Calculated properties

1. La<sub>3</sub>BeAlS<sub>7</sub> (space group P6<sub>3</sub>, #173), gallium dopant on a beryllium site (Ga<sub>Be</sub>): DFT-HSE06 transition level above valence band (+1/0) 2.96 eV, transition level below conduction band (+1/0) 0.05 eV
2. TiFeAs (space group P4/nmm): DFT-r2SCAN plasma frequency 1.32 eV, rms Fermi velocity 2.07 ×10⁵ m/s, resistivity times mean free path 62.3 ×10⁻¹⁶ Ω m², lowest plasma frequency 1.01 eV, highest plasma frequency 1.45 eV, resistivity times mean free path along best axis 54.4 ×10⁻¹⁶ Ω m²
3. TiNbRh<sub>6</sub>Pb<sub>4</sub> (space group Cmmm, #65): DFT-PBEsol lowest optical phonon at the zone centre (negative if imaginary) -36.69 cm⁻¹
4. MoFe<sub>14</sub>Si (space group Cmmm, #65): DFT-r2SCAN states at the Fermi level 0.60 per eV per atom
5. Cu<sub>4</sub>NiS<sub>4</sub> (space group I-42m, #121): DFT-r2SCAN mean spins with what they induce (Ni) 1.5 μB
6. LiLa<sub>3</sub>GeS<sub>7</sub> (space group P6<sub>3</sub>, #173): DFT-r2SCAN energy above hull 0.0 meV/atom, cohesive energy 5.10 eV/atom, density 4.37 g/cm³; vs measured: density 4.442 g/cm³ (hexagonal, X-ray density)
7. MgBe<sub>3</sub>Te<sub>4</sub> (space group P-43m, #215): DFT-PBEsol bulk modulus 53 GPa
8. HgCd<sub>2</sub>Te<sub>3</sub> (space group Cc, #9), electron transport: HSE06 with spin–orbit coupling Seebeck coefficient at 600 K (doping 1e+18 per cm³) -246 μV/K, Seebeck coefficient at 600 K (doping 1e+19 per cm³) -97 μV/K
9. La<sub>5</sub>Sn<sub>2</sub>Ge (space group Pbam, #55): DFT-r2SCAN nearest neighbours (La–Ge) 3.00 Å, nearest neighbours (La–Sn) 3.35 Å
10. LiLuC<sub>2</sub>O<sub>6</sub> (space group R-3, #148), under uniaxial strain of +0.8% in the [0001] direction: DFT-PBEsol lowest optical phonon at the zone centre (negative if imaginary) 93.06 cm⁻¹, mean electronic relative permittivity 3.057, long-wavelength refractive index (mean over directions) 1.748, birefringence (extraordinary less ordinary index) -0.237
11. Ba2N2F (space group C2/c): DFT-r2SCAN energy of formation -1.71 eV/atom
12. PbAl<sub>2</sub>O<sub>4</sub> (space group Ama2, #40): DFT-r2SCAN bulk modulus 74 GPa
13. ordered Rb<sub>2</sub>Se<sub>0.5</sub>Te<sub>0.5</sub> (space group R-3m, #166): DFT-r2SCAN (remark: doubtful) hole mass (harmonic mean over directions) 2.691 m_e
14. amorphous Sn73Hf27 oxide: r2SCAN with HSE06's shift (remark: a learned potential made the glass) refractive index at 633 nm 2.068
15. Y<sub>4</sub>O (space group Pm-3m, #221), hafnium dopant on an yttrium site (Hf<sub>Y</sub>) (12-fold site), substituted fraction x = 1/32: r2SCAN+SOC density of states within about 0.4 eV of the Fermi level 1.167 states/eV per atom
16. LaCo<sub>2</sub>Al<sub>10</sub> (space group Cmcm, #63): DFT-r2SCAN quadrupole coupling size (Co) 8.97 MHz, highest NQR line (Co) 1.74 MHz
17. NbRh<sub>2</sub> (space group P6<sub>3</sub>/mmc, #194): DFT-PBEsol density of states within about 0.4 eV of the Fermi level 1.168 states/eV per atom
18. Y<sub>4</sub>Ir<sub>2</sub>AgAuC<sub>2</sub> (space group I4/mmm, #139): TPSS (remark: doubtful: it includes the strain energy of another functional's geometry) energy of formation -0.65 eV/atom
19. K<sub>3</sub>Ba<sub>2</sub>UO<sub>6</sub> (space group C2/m, #12): r2SCAN+U shifted to the HSE06 gap refractive index at 589 nm (perpendicular to the ab plane) 1.81, refractive index at 589 nm (along a) 1.87, refractive index at 589 nm (along b) 1.88
20. CsW<sub>3</sub>Br<sub>3</sub>Cl<sub>4</sub> (space group P-31c, #163): r2SCAN+U+rVV10 shear modulus 6.7 GPa, Young's modulus 17.5 GPa, Poisson ratio 0.30, density 5.51 g/cm³, hydrostatic bulk modulus 14.9 GPa, universal anisotropy index 1.7
21. Ba<sub>5</sub>SrO<sub>2</sub>S<sub>4</sub> (space group C2/m, #12): GW (G0W0 from r2SCAN) calculated band gap 3.52 eV
22. ordered CaSe<sub>0.25</sub>Te<sub>0.75</sub> (space group Cmmm, #65): DFT-r2SCAN energy of formation -2.00 eV/atom
23. CeCo₂As₂ (space group I4/mmm, No. 139): DFT-r2SCAN permittivity at 633 nm (ε1) 0.88, permittivity at 633 nm (ε2) 18
24. Ti5Mg3 (space group Cmmm): DFT-r2SCAN elastic Debye temperature 401.8 K